Compound, Space group, Case, Functional, Result
tetragonal Pd₅CuAu₂, I4/mmm, -, r2SCAN meta-GGA, elastic constant (C11) 269 GPa; elastic constant (C12) 107 GPa; elastic constant (C13) 153 GPa; elastic constant (C33) 218 GPa; elastic constant (C44) 72.2 GPa; elastic constant (C66) 27.4 GPa
trigonal RbLiGeF₆, P312, lattice fixed to that of CsLiGeF₆, r2SCAN meta-GGA, theoretical smallest direct gap 7.048 eV